At the r²SCAN+rVV10 level, La4SiTe2Se in P2/m shows a ΔE_hull of 1 meV atom⁻¹, an atomization energy per atom of 5.44 eV per atom, a density of states at the Fermi level of 0.44 per eV per atom, a Sommerfeld constant without mass enhancement of 8.40 mJ/(mol K²), a ρ of 6.03 g/cm^3 and a spin-orbit-corrected formation energy per atom of -1.755 eV per atom.
According to r²SCAN, Ag₇Au in Fm3̄m, #225 has a ΔE_hull of 1 meV atom⁻¹, an atomization energy per atom of 2.97 eV per atom, a density of states at the Fermi level of 0.24 per eV per atom, a Sommerfeld constant without mass enhancement of 4.64 mJ/(mol K²), a ρ of 11.42 g/cm^3 and a spin-orbit-corrected formation energy per atom of -0.031 eV per atom.